LiTiPdIn (space group F-43m), temperature: 600, bands: hse06, carriers: holes, doping: 19 by strained cells' stresses (r²SCAN) → longitudinal modulus CL as entered in AMSET 191 GPa
wulfenite (PbMoO4), temperature: 900, bands: hse06, carriers: electrons, doping: 19 by strained cells' stresses (r²SCAN+U) → longitudinal modulus CL as entered in AMSET 110 GPa
CuZn3InS5 (space group P1) by strained cells' stresses (r²SCAN) → longitudinal modulus CL as entered in AMSET 118 GPa
Mg3BN3 (space group P6_3cm), temperature: 900, bands: hse06, carriers: holes, doping: 19 by strained cells' stresses (r²SCAN) → longitudinal modulus CL as entered in AMSET 165 GPa